DFT results

With r²SCAN, we obtain for tetragonal intermetallic Nb$_{3}$Cu$_{5}$ (space group P4/mmm) a volume of the unit cell of 111.7 Å³ and a number of formula units Z of 1.
With r2SCAN+U+rVV10, we obtain for trigonal CsBaCrCl$_{6}$ (cesium barium chromium chloride) (space group P312) a conventional cell volume of 317.5 Å³, a number of atoms in the cell of 9 and a volume per atom of 35.28 Å³.